| Compound | Space group | expt. | Theory | Remark | Bulk over shear modulus | Longitudinal sound speed [km/s] | Transverse sound speed [km/s] | Mean sound speed [km/s] | Debye temperature [K] | Minimum lattice thermal conductivity [W/(m K)] |
|---|---|---|---|---|---|---|---|---|---|---|
| trigonal CaScPt2Zn2 | P-3m1 | - | r2SCAN meta-GGA | metallic, and in good metals electrons carry most of the heat | 3.73 | 3.54 | 1.57 | 1.78 | 198 | 0.52 |
| monoclinic InVO2 | C2/m | - | r2SCAN+U | metallic, and in good metals electrons carry most of the heat | 2.13 | 5.98 | 3.21 | 3.59 | 454 | 1.2 |
| tetragonal SrRh2B2 | I4/mmm | - | r2SCAN meta-GGA | metallic, and in good metals electrons carry most of the heat | 1.54 | 5.36 | 3.16 | 3.50 | 414 | 1.0 |
| trigonal YMnCrO6 | P-31c | - | r2SCAN+U | - | 2.63 | 7.37 | 3.70 | 4.15 | 552 | 1.6 |
| tetragonal Mn2Co3IrAl2 | P-4m2 | - | r2SCAN meta-GGA | metallic, and in good metals electrons carry most of the heat | 1.71 | 6.25 | 3.58 | 3.98 | 517 | 1.4 |
| TiIrCuGa | F-43m | - | r2SCAN meta-GGA | metallic, and in good metals electrons carry most of the heat | 4.63 | 4.77 | 1.95 | 2.21 | 273 | 0.83 |
| monoclinic MnGa2Cl8 | Pc | - | r2SCAN+U+rVV10 | - | 1.71 | 3.04 | 1.74 | 1.94 | 196 | 0.42 |
| KNaZnO2 | C2/c | - | r2SCAN meta-GGA | - | 3.66 | 4.88 | 2.18 | 2.46 | 298 | 0.85 |
| orthorhombic HfTiN | Pmn21 | - | r2SCAN meta-GGA | metallic, and in good metals electrons carry most of the heat | 1.75 | 6.08 | 3.46 | 3.84 | 477 | 1.3 |
| tetragonal LaAu4Zn2 | I4/mmm | - | r2SCAN meta-GGA | metallic, and in good metals electrons carry most of the heat | 4.26 | 3.34 | 1.41 | 1.60 | 178 | 0.48 |
| tetragonal Mo2FePt | P4/mmm | - | r2SCAN meta-GGA | metallic, and in good metals electrons carry most of the heat | 1.95 | 5.60 | 3.09 | 3.44 | 423 | 1.1 |
| tetragonal SrIn2Bi | P4/mmm | - | r2SCAN+rVV10 | metallic, and in good metals electrons carry most of the heat | 2.14 | 2.89 | 1.55 | 1.73 | 167 | 0.35 |
| Fe4O5F3 | P1 | - | r2SCAN+U | - | 2.19 | 7.08 | 3.77 | 4.21 | 568 | 1.7 |
| BaNiSi | Pnma | - | r2SCAN meta-GGA | metallic, and in good metals electrons carry most of the heat | 2.05 | 3.99 | 2.17 | 2.42 | 247 | 0.55 |
| orthorhombic Sc2TiIn3 | Cmmm | - | r2SCAN meta-GGA | metallic, and in good metals electrons carry most of the heat | 1.54 | 4.82 | 2.85 | 3.15 | 339 | 0.76 |
| orthorhombic Zr6AgBi | Fmmm | - | r2SCAN meta-GGA | metallic, and in good metals electrons carry most of the heat | 2.64 | 4.28 | 2.14 | 2.41 | 254 | 0.60 |
| monoclinic Te3Cl2 (tritellurium dichloride) | P21/c | - | r2SCAN+rVV10 | - | 1.61 | 2.67 | 1.56 | 1.73 | 164 | 0.33 |
| rhombohedral ZnMnSe2 | R3m | - | r2SCAN meta-GGA | - | 2.75 | 4.22 | 2.09 | 2.34 | 242 | 0.56 |
| B2 ScPt | - | Debye temperature 227 K (CsCl type, calorimetric, extrapolated to 0 K) | r2SCAN meta-GGA | metallic, and in good metals electrons carry most of the heat | 3.51 | 4.31 | 1.96 | 2.21 | 252 | 0.67 |
| tetragonal MgRu4Sn6 | I-42m | - | r2SCAN meta-GGA | metallic, and in good metals electrons carry most of the heat | 2.47 | 4.76 | 2.44 | 2.73 | 296 | 0.71 |
| tetragonal Sc2MgMnC | P4/mmm | - | r2SCAN meta-GGA | metallic, and in good metals electrons carry most of the heat | 1.20 | 7.35 | 4.62 | 5.08 | 588 | 1.4 |
| monoclinic Sc2Pt2In3Ge | Cm | - | r2SCAN meta-GGA | metallic, and in good metals electrons carry most of the heat | 2.54 | 4.25 | 2.16 | 2.42 | 267 | 0.65 |
| triclinic Na8P8O24·6H2O | P-1 | - | r2SCAN meta-GGA | - | 1.82 | 5.13 | 2.89 | 3.21 | 418 | 1.2 |
| tetragonal WFeRu2 | P4/mmm | - | r2SCAN meta-GGA | metallic, and in good metals electrons carry most of the heat | 2.61 | 5.51 | 2.77 | 3.11 | 387 | 1.1 |